With r2SCAN+rVV10, we obtain for Ca4MgSe5 [No. 166] (for T = 600 K) an a-axis phonon thermal conductivity κph of 3.1 W/(m K), a κL,b of 3.1 W/(m K) and a lattice part of the thermal conductivity along c of 3.6 W/(m K).
With BEEF-vdW, we obtain for the (010) face of AsLiSr [No. 62] (6.7-Å-thick slab) a surface EA of 2.5 eV.
Calculations on BaIn2P2 [No. 194] with G0W0 with spin-orbit coupling yield a calculated band gap Eg of 0.8 eV.
With MVS, we obtain for Cr8Ir [No. 139] (-1.5% [001] uniaxial strain) a density of electronic states g(E) within roughly 0.2 eV on either side of the Fermi level of 0.969 states/eV per atom.
Calculations on Ba5Ge2N6 [No. 15] with r2SCAN+rVV10 yield an elastic shear modulus of 26 GPa and a Young's modulus of elasticity of 69 GPa.
With r2SCAN+rVV10, we obtain for RbNaMg2P2 [P4mm] an energy above the convex hull of 36 meV per atom, a cohesive energy of 2.86 eV per atom and a mass per unit volume of 2.46 g cm⁻³.
Calculations on AuMg6Pt2 [No. 164] with r2SCAN meta-GGA yield a platinum 5d density of states at the Fermi energy per eV per platinum atom of 0.15 and a gold 5d density of states at the Fermi energy per eV per gold atom of 0.044.
With DD-RSH-CAM, we obtain for S vacancy in Dy2OS2 [Pnma] (site 4c at 0.4 0.25 0.01) (remark: further charges may be stable; 4f levels left out) a (2+/+) defect level above the top of the valence band of 2.37 eV, a (2+/+) defect level below the bottom of the conduction band of 1.22 eV, a (+/0) defect level above the top of the valence band of 3.03 eV and a (+/0) defect level below the bottom of the conduction band of 0.56 eV.
Calculations on K2NiCl5 [I4mm] with r2SCAN+U+rVV10 yield an EFG Vzz (K) of 0.74 ×10²¹ V/m², an EFG asymmetry parameter η at the K site of 0.05, an abs(CQ) for K of 1.08 MHz, a highest K NQR frequency of 0.538 MHz, an EFG Vzz (Ni) of 0.85 ×10²¹ V/m² and an EFG asymmetry parameter η at the Ni site of 0.00.
With r2SCAN meta-GGA, we obtain for LiNb2Ru3 [No. 164] a bulk modulus of 218 GPa.
Calculations on CuLuO2Y [No. 107] with r2SCAN meta-GGA (remark: without LO-TO splitting) yield a highest Γ-point phonon frequency of 557 cm-1.
Calculations on C2Cr3Ga2Ta [No. 156] with r2SCAN meta-GGA yield a Re(ε) at 633 nm of 10 and an imaginary relative permittivity (2nk) at 633 nm of 22.
Calculations on cobalt in an interstitial position (Co_{i}) in Al25Hf12.5O62.5 glass (at.%) (mean across sites) with HSE06 hybrid DFT (remark: this method failed its lab check; a learned potential made the glass) yield a (3+/2+) defect level above the top of the valence band of 0.95 eV, a (3+/2+) defect level below the bottom of the conduction band of 4.78 eV, a (2+/+) defect level above the top of the valence band of 3.48 eV, a (2+/+) defect level below the bottom of the conduction band of 2.25 eV, a (+/0) defect level above the top of the valence band of 4.54 eV and a (+/0) defect level below the bottom of the conduction band of 1.19 eV.
With r2SCAN meta-GGA, we obtain for Ge2Ni2Zr [No. 129] a 400–700 nm absorption cross section per volume of a sphere in water in the small-particle limit of 13 μm²/μm³ and a 700–1350 nm absorption cross section per volume of a sphere in water in the small-particle limit of 5.6 μm²/μm³.
Calculations on YPd4P2 [Cmmm] with r2SCAN meta-GGA yield an unscreened Drude plasma energy of 4.53 eV, an unscreened plasma energy (minimum over polarisation directions) of 4.34 eV, an energy of the lowest plasmon mode of 14.11 eV, a plasmonic quality factor −ε1/ε2 at 633 nm of 0.25, an αs (opaque sample) of 41 % and a visible light transmission (VLT) through a 10 nm film of 31 %.
With r2SCAN meta-GGA, we obtain for BaBiGaO4 [No. 11] a hole eff. mass (2° from [10−1]) of 7.0 m0, an effective hole mass parallel to b of 9.6 m0 and a hole eff. mass (12° from [101]) of 24 m0.
Calculations on Ag4Au8Ga [No. 25] with r2SCAN meta-GGA yield an average net Bader charge per Ag atom of 0.26 e, an average net Bader charge per Au atom of -0.22 e and an average net Bader charge per Ga atom of 0.72 e.
With r2SCAN meta-GGA, we obtain for Rb2SnSi3O9 [P63/m] a bulk modulus of 80 GPa.
Calculations on Au2BaPd3 [No. 191] with PET-OMat-S (machine-learned potential) yield a formation energy per atom of -0.5 eV per atom.
Calculations on Cl4Fr [No. 1] with r2SCAN+rVV10 shifted to the HSE06 gap yield a static index of refraction (electronic only) of 2.02, an ion-clamped dielectric constant of 4.08, a refractive index at 589 nm of 2.22, an optical birefringence (λ → ∞) of 0.883, an optical birefringence at 589 nm of 1.258 and an absorption threshold for vertical transitions at α = 1 μm⁻¹ of 3.03 eV.
Calculations on a germanium antisite on the copper site (GeCu) in BaCu2GeS4 [No. 152] with HSE06 hybrid DFT yield a (+/0) defect level above the top of the valence band of 1.53 eV, a (+/0) defect level below the bottom of the conduction band of 0.86 eV, a (0/-) defect level above the top of the valence band of 2.23 eV and a (0/-) defect level below the bottom of the conduction band of 0.16 eV.
Calculations on the (001) surface of Eu5Sn3H [I4/mcm] (ending in 2 Eu over SnH) with r2SCAN meta-GGA yield a vacuum work function of 2.7 eV.
With r2SCAN meta-GGA, we obtain for AgS2Sc [No. 166] a ⟨V_Bader⟩(Ag) of 27.2 Å^3, a ⟨V_Bader⟩(Sc) of 10.0 Å^3 and a ⟨V_Bader⟩(S) of 27.4 Å^3.
Calculations on Co4MnTa [No. 216] with r2SCAN meta-GGA yield a reflectance (λ = 450 nm) of 55 %, a reflectance (λ = 550 nm) of 57 %, a reflectance (λ = 633 nm) of 61 % and a reflectance (λ = 650 nm) of 60 %.